DFT results

| Crystal | Symmetry | Method | Result |
|---|---|---|---|
| Ta₇Ag₆ | R3̄m | r2SCAN meta-GGA | unit cell volume (hexagonal axes) 685.3 Å³; number of formula units Z 3; volume per atom 17.57 Å³ |
| Zr₂Ge | I4/mcm | HSE06 hybrid DFT | unit cell volume 238.7 Å³; number of atoms in the cell 12 |
| Ta₂Nb₃O₁₂ | Pbcn | r2SCAN meta-GGA | unit cell volume (68 atoms) 1239 Å³; volume per atom 18.22 Å³ |
| Zr₄Ni | I4/mmm | r2SCAN meta-GGA | unit cell volume 203.7 Å³; number of atoms in the cell 10; volume per atom 20.37 Å³ |
| TiNb₂C₃ | Immm | SevenNet-0 (machine-learned potential) | unit cell volume 132.3 Å³; number of atoms in the cell 12 |
| IrNiCuAl3 | P4mm | PET-OMat-S (machine-learned potential) | unit cell volume (Z = 1) 78.10 Å³ |
| zinc blende CdS | F4̄3m | AM05 | unit cell volume (8 atoms) 202.6 Å³ |
| Tb₆Ni₂Pb | Immm | r2SCAN meta-GGA | unit cell volume 933.1 Å³; number of formula units Z 4 |
| Na2Sr3LaCuZn4GeSi4 | R3m | r²SCAN+rVV10 | unit cell volume (hexagonal axes) 1076 Å³; number of formula units Z 3; volume per atom 22.42 Å³ |
| Na₂LiVO₄ | Pc | r2SCAN meta-GGA | unit cell volume (16 atoms) 208.3 Å³ |
| Co₂NiAl₃ | P4/mmm | DFT (PBEsol) | unit cell volume (6 atoms) 68.57 Å³; volume per atom 11.43 Å³ |
| B3N | Cmmm | rev-vdW-DF2 | unit cell volume (Z = 4) 238.1 Å³ |
| Y₄Al₃ | P6/mmm | r2SCAN meta-GGA | unit cell volume 171.3 Å³; number of atoms in the cell 7 |
| BaAl₂Ga₂ | I4/mmm | DFT-LDA | unit cell volume (Z = 2) 214.1 Å³ |
| ordered Sn₁.₅GeSi₀.₅N₄ | R3m | SevenNet-0 (machine-learned potential) | unit cell volume (hexagonal axes, 42 atoms) 488.4 Å³ |
| K₂SnBrI₃ | Immm | r2SCAN meta-GGA | unit cell volume (Z = 2) 637.7 Å³ |
| PbZnO2 | P4mm | rev-vdW-DF2 | unit cell volume 65.48 Å³; number of atoms in the cell 4; volume per atom 16.37 Å³ |
| NiCuSi | P6₃/mmc | r2SCAN meta-GGA | unit cell volume (6 atoms) 67.14 Å³ |
| PdCu₅ | Cmmm | DFT (PBEsol) | unit cell volume (12 atoms) 142.9 Å³ |
| Zr₂SnC MAX phase | P6₃/mmc | r2SCAN meta-GGA | unit cell volume 144.6 Å³; number of atoms in the cell 8; volume per atom 18.08 Å³ |
| Ga₃As₂Sb | Imm2 | MACE-MPA-0+D3(BJ) (machine-learned potential) | unit cell volume (Z = 2) 295.5 Å³ |
| ordered Mg₀.₂Cd₀.₄Hg₀.₄S | R3m | DFT-LDA | unit cell volume (hexagonal axes, 30 atoms) 724.3 Å³ |
| Sr4RuSi | P4/nmm | DFT (PBEsol) | unit cell volume 454.0 Å³; number of formula units Z 2 |
| cubic TiO₂ | Fm3̄m | PET-OMAD-S (machine-learned potential) | unit cell volume 109.0 Å³; number of atoms in the cell 12; volume per atom 9.086 Å³ |